Simulation summary

DFT-r2SCAN run on AlLaOTe2 (space group Pca21) finished: unit cell volume = 513.1 Å³, number of atoms in the cell = 20
MACE-MPA-0 (machine-learned potential) run on Co5NiPt2 (space group Amm2) finished: volume of the unit cell (16 atoms) = 197.1 Å³, volume per atom = 12.32 Å³
DFT-r2SCAN run on CaSi2Zn (space group R-3m) finished: volume of the conventional unit cell (hexagonal axes) = 235.9 Å³, number of atoms in the cell = 12
DFT-r2SCAN run on Pt2SnY (space group P63/mmc) finished: volume of the unit cell = 161.4 Å³, number of atoms in the cell = 8